* wurtzite aluminum nitride, Ca-Be pair (CaAl–BeAl): HSE06 hybrid DFT (remark: shallow levels aren't counted) min. stable charge state -2 e